{"compound": "CaRh2Sn", "space_group": "Fm-3m", "method": "r²SCAN", "ωp [eV]": 3.44, "square root of the mean-square Fermi velocity [×10⁵ m/s]": 5.37, "ρ0 × λ [×10⁻¹⁶ Ω m²]": 26.6}
{"compound": "V2GaN", "space_group": "R3m", "method": "r²SCAN", "ωp [eV]": 3.39, "square root of the mean-square Fermi velocity [×10⁵ m/s]": 2.86, "ρ0 × λ [×10⁻¹⁶ Ω m²]": 13.4, "minimum plasma frequency [eV]": 2.11, "largest intraband plasma frequency [eV]": 3.87, "figure of merit ρλ along the optimal transport axis [×10⁻¹⁶ Ω m²]": 10.9}
{"compound": "Zr3Cu3Zn8", "space_group": "Immm", "method": "r²SCAN", "ωp [eV]": 3.45, "square root of the mean-square Fermi velocity [×10⁵ m/s]": 3.94, "ρ0 × λ [×10⁻¹⁶ Ω m²]": 17.3, "minimum plasma frequency [eV]": 2.95, "largest intraband plasma frequency [eV]": 3.84, "figure of merit ρλ along the optimal transport axis [×10⁻¹⁶ Ω m²]": 14.7}
{"compound": "PdCu5", "space_group": "Amm2", "method": "r²SCAN", "ωp [eV]": 6.87, "square root of the mean-square Fermi velocity [×10⁵ m/s]": 8.47, "ρ0 × λ [×10⁻¹⁶ Ω m²]": 9.16, "minimum plasma frequency [eV]": 6.65, "largest intraband plasma frequency [eV]": 7.05, "figure of merit ρλ along the optimal transport axis [×10⁻¹⁶ Ω m²]": 8.90}
{"compound": "CaYNi2In4", "space_group": "Amm2", "method": "r²SCAN", "ωp [eV]": 4.01, "square root of the mean-square Fermi velocity [×10⁵ m/s]": 5.37, "ρ0 × λ [×10⁻¹⁶ Ω m²]": 17.3, "minimum plasma frequency [eV]": 3.76, "largest intraband plasma frequency [eV]": 4.45, "figure of merit ρλ along the optimal transport axis [×10⁻¹⁶ Ω m²]": 14.2}
{"compound": "Ba4AlSb4", "space_group": "P42/nmc", "method": "r2SCAN+rVV10", "ωp [eV]": 1.69, "square root of the mean-square Fermi velocity [×10⁵ m/s]": 2.53, "ρ0 × λ [×10⁻¹⁶ Ω m²]": 45.3, "minimum plasma frequency [eV]": 1.63, "largest intraband plasma frequency [eV]": 1.71, "figure of merit ρλ along the optimal transport axis [×10⁻¹⁶ Ω m²]": 44.0}
{"compound": "LaN2", "space_group": "C2/c", "method": "r²SCAN", "ωp [eV]": 4.85, "square root of the mean-square Fermi velocity [×10⁵ m/s]": 5.11, "ρ0 × λ [×10⁻¹⁶ Ω m²]": 11.2, "minimum plasma frequency [eV]": 2.86, "largest intraband plasma frequency [eV]": 5.75, "figure of merit ρλ along the optimal transport axis [×10⁻¹⁶ Ω m²]": 8.09}
{"compound": "Eu5Zr3S12", "space_group": "P-62m", "method": "r²SCAN", "ωp [eV]": 0.37, "square root of the mean-square Fermi velocity [×10⁵ m/s]": 0.37, "ρ0 × λ [×10⁻¹⁶ Ω m²]": 148, "minimum plasma frequency [eV]": 0.31, "largest intraband plasma frequency [eV]": 0.48, "figure of merit ρλ along the optimal transport axis [×10⁻¹⁶ Ω m²]": 90.7}
{"compound": "CaMgPd6", "space_group": "P4/mmm", "method": "r²SCAN", "ωp [eV]": 4.54, "square root of the mean-square Fermi velocity [×10⁵ m/s]": 3.95, "ρ0 × λ [×10⁻¹⁶ Ω m²]": 11.9, "minimum plasma frequency [eV]": 4.43, "largest intraband plasma frequency [eV]": 4.59, "figure of merit ρλ along the optimal transport axis [×10⁻¹⁶ Ω m²]": 11.5}
{"compound": "Mg4AgIn7", "space_group": "C2/m", "method": "r²SCAN", "ωp [eV]": 7.05, "square root of the mean-square Fermi velocity [×10⁵ m/s]": 11.0, "ρ0 × λ [×10⁻¹⁶ Ω m²]": 11.5, "minimum plasma frequency [eV]": 6.63, "largest intraband plasma frequency [eV]": 7.47, "figure of merit ρλ along the optimal transport axis [×10⁻¹⁶ Ω m²]": 10.3}
{"compound": "Na6Au2Ga", "space_group": "R-3m", "method": "r²SCAN", "ωp [eV]": 3.97, "square root of the mean-square Fermi velocity [×10⁵ m/s]": 5.79, "ρ0 × λ [×10⁻¹⁶ Ω m²]": 20.0, "minimum plasma frequency [eV]": 3.65, "largest intraband plasma frequency [eV]": 4.54, "figure of merit ρλ along the optimal transport axis [×10⁻¹⁶ Ω m²]": 17.5}
{"compound": "Sr2LaAl2O7", "space_group": "I4/mmm", "method": "r²SCAN", "ωp [eV]": 1.37, "square root of the mean-square Fermi velocity [×10⁵ m/s]": 1.38, "ρ0 × λ [×10⁻¹⁶ Ω m²]": 40.3, "minimum plasma frequency [eV]": 0.97, "largest intraband plasma frequency [eV]": 1.53, "figure of merit ρλ along the optimal transport axis [×10⁻¹⁶ Ω m²]": 31.6}